Simulation summary

Calculations on γ-cuprous bromide with DFT-PBE yield a unit-cell volume (8 atoms) of 187.4 Å³ and a volume per atom of 23.43 Å³. With r2SCAN+rVV10, we obtain for NbIn intermetallic in P4/mmm a cell volume V of 38.48 Å³ and a number of atoms in the cell of 2. Calculations on Sr6V3FeO14 in Amm2 with PBE+U yield a cell volume V (Z = 2) of 626.9 Å³. Calculations on HfSnO4 in P2/c with hybrid DFT (HSE06) yield a cell volume V (12 atoms) of 144.7 Å³. Calculations on Al4GeHfO10 in Amm2 with SevenNet-0+D3(BJ) (machine-learned potential) yield a volume of the conventional unit cell of 337.7 Å³, a number of atoms in the cell of 32 and a volume per atom of 10.55 Å³. Calculations on BaCaSnO4 in Cmcm with hybrid DFT (HSE06) yield a unit cell volume of 421.2 Å³ and a number of formula units Z of 4. With DFT (r2SCAN), we obtain for the cesium potassium gold fluoride CsKAu2F8 in Imm2 a unit-cell volume of 422.0 Å³ and a number of formula units Z of 2. With DFT-PBE, we obtain for NbAl5 intermetallic in P-3m1 a conventional cell volume (Z = 2) of 204.5 Å³. Calculations on BiS4SbSn in R3m with DFT (LDA) yield a volume of the conventional unit cell (hexagonal axes) of 494.9 Å³ and a number of formula units Z of 3. With MACE-MPA-0 (machine-learned potential), we obtain for LiCa2PSe in P4/mmm a volume of the unit cell (Z = 1) of 131.5 Å³ and a volume per atom of 26.29 Å³. Calculations on Ag2CrGeO5 in P4/nmm with PBE+U yield a unit-cell volume (18 atoms) of 244.3 Å³. With WC, we obtain for RbHgSe in Cmcm a volume of the unit cell (Z = 4) of 363.4 Å³ and a volume per atom of 30.28 Å³.